Simulation summary

## La4SiO2 (R-3m)
DFT (r2SCAN) results
unit cell volume (hexagonal axes, 21 atoms): 507.4 Å³
volume per atom: 24.16 Å³

## TaNbGe2Si2 (#38)
DFT (PBEsol) results
unit cell volume: 182.1 Å³
number of formula units Z: 2
volume per atom: 15.18 Å³

## BaPt2Bi2 (#129)
r2SCAN+rVV10 results
unit cell volume: 260.5 Å³
number of formula units Z: 2
volume per atom: 26.05 Å³

## Mn2IrPd2Be (#123)
DFT (r2SCAN) results
unit cell volume (12 atoms): 158.2 Å³

## LaPd3B (Pm-3m)
DFT (r2SCAN) results
unit cell volume (Z = 1): 84.73 Å³
volume per atom: 16.95 Å³

## InAl3As4 (#8)
DFT (PBEsol) results
unit cell volume: 385.8 Å³
number of formula units Z: 2
volume per atom: 24.11 Å³

## Ca7Ni20H23 (#139)
DFT (PBEsol) results
unit cell volume: 898.0 Å³
number of formula units Z: 2
volume per atom: 8.980 Å³

## Th3PtCd5 (P-62m)
DFT (PBEsol) results
unit cell volume: 216.4 Å³
number of atoms in the cell: 9